DFT results

1. ZrRhAs [Pnma]: r2SCAN Zr 4d partial density of states at the Fermi level per eV per Zr atom 0.091, Rh 4d partial density of states at the Fermi level per eV per Rh atom 0.096, As 4s partial density of states at the Fermi level per eV per As atom 0.001, As 4p partial density of states at the Fermi level per eV per As atom 0.024
2. non-crystalline germanium-antimony-tellurium (11 at.% Ge, 10 at.% Sb and 79 at.% Te): r2SCAN+rVV10 (remark: a learned potential made the glass; this method failed its lab check; its conductivities tend to be low) harmonic Allen-Feldman heat conductivity at 300 K 0.138 W/(m K), α(300 K) 0.121 mm²/s
3. La$_2$ScAg$_2$ [P4/mbm]: r2SCAN La 5d partial density of states at the Fermi level per eV per La atom 1.46, La 4f partial density of states at the Fermi level per eV per La atom 0.17, Sc 3d partial density of states at the Fermi level per eV per Sc atom 1.35, Ag 4d partial density of states at the Fermi level per eV per Ag atom 0.042
4. Lu$_3$CuO$_6$ [P$\bar{1}$], +2% uniaxial strain along [100]: MACE-MPA-0 (machine-learned potential) softest optical mode frequency at q = 0 (negative if unstable) 76.41 1/cm
5. La$_5$B$_4$N$_9$ [Pbcm]: r2SCAN elastic modulus c$_{44}$ 55.1 GPa, elastic modulus c$_{55}$ 56.8 GPa, elastic modulus c$_{66}$ 76.7 GPa
6. Ba$_2$NiCuSb$_2$ [P$\bar{6}$m2]: r2SCAN+rVV10 imaginary part of the interband dielectric function at 3 eV 6.7, imaginary part of the interband dielectric function at 5 eV 6.8
7. Ca$_2$TeCl$_2$ [R$\bar{3}$m]: HSE06+D3 net spin moment 0.0 μB per atom
8. ordered ZnTe$_{0.25}$Se$_{0.5}$S$_{0.25}$ [I$\bar{4}$2m]: r2SCAN + SOC intrinsic carrier concentration at 900 K 3.7e+14 cm^-3
9. UY3K4S8 [#166]: r2SCAN+rVV10 electron density-of-states effective mass 1.2 m0, effective conduction band density of states (300 K) 3.1e+19 cm^-3, energy separation to the next conduction band of the same spin 0.00 eV, hole eff. mass 33 m0, DOS effective mass m*$_{DOS}$ (holes) 15 m0, hole effective density of states (Nv) at 300 K 1.5e+21 cm^-3
10. LaIn$_x$Sc$_{1-x}$O$_3$ (x = 0.125) [Pnma], random mixed crystal: r2SCAN mixing enthalpy 0.5 meV atom⁻¹, Ω (regular solution model) 0.024 eV per shared site, calculated density 5.96 g cm⁻³, excess volume relative to Vegard's law 0.0 %
11. HgBeS$_2$ [I$\bar{4}$2d]: r2SCAN calculated density 5.92 g cm⁻³, ΔE vs. competing phases 45 meV atom⁻¹, cohesive energy of the solid 3.23 eV/atom
12. TlHg$_5$Cl$_{11}$ [C2/m]: r2SCAN+rVV10 root-mean-square displacement of thallium atoms along a at 298 K 0.300 Å, root-mean-square displacement of thallium atoms along b at 298 K 0.239 Å, Tl c-axis RMS displacement at 298 K 0.181 Å, root-mean-square displacement of mercury atoms along a at 298 K 0.169 Å, root-mean-square displacement of mercury atoms along b at 298 K 0.189 Å, Hg c-axis RMS displacement at 298 K 0.162 Å